First-principles data

With rVV10, we obtain for W2S3Te (Imm2) a cell volume V of 500.0 Å³, a number of formula units Z of 4 and a volume per atom of 20.84 Å³.
With r2SCAN+U, we obtain for FeMn2NbO6 (R3) a unit cell volume (hexagonal axes) of 335.4 Å³ and a number of formula units Z of 3.
With HSE06, we obtain for CuBeGaSe3 (Cc) a unit cell volume of 488.2 Å³ and a number of atoms in the cell of 24.
With HSE06, we obtain for Ir3Au (Cmmm) a unit cell volume of 117.8 Å³ and a number of atoms in the cell of 8.
With r2SCAN, we obtain for LiSr3OsO6 (R-3c) a volume of the unit cell (hexagonal axes, Z = 6) of 901.6 Å³.
Calculations on BiP4S4Sb3 (P1) with LDA yield a unit-cell volume (12 atoms) of 289.4 Å³ and a volume per atom of 24.12 Å³.
With PBEsol, we obtain for Li3PS4 (I-42m) a unit cell volume (16 atoms) of 306.2 Å³ and a volume per atom of 19.14 Å³.
Calculations on SbSnTe3 (R-3) with r2SCAN+rVV10 yield a cell volume (hexagonal axes, 30 atoms) of 1037 Å³.